Computed values

## Si$_{4}$GeSn$_{3}$ (Pmm2, no. 25), (010) plane strained biaxially by +1.6%, remaining dimensions unchanged
GFN1-xTB (tight binding) results
remark: without LO-TO splitting
top zone-centre optical mode: 451 cm^-1

## Sr$_{3}$Ge$_{2}$O$_{7}$ (P2$_{1}$/c, no. 14)
r2SCANh results
remark: without LO-TO splitting
top zone-centre optical mode: 837 cm^-1

## In$_{2}$PSb (P3m1, no. 156)
r²SCAN results
remark: without LO-TO splitting
top zone-centre optical mode: 315 cm^-1

## Rb$_{2}$NaMoF$_{6}$ (Fm$\bar{3}$m, no. 225)
r2SCAN+U results
remark: without LO-TO splitting
top zone-centre optical mode: 536 cm^-1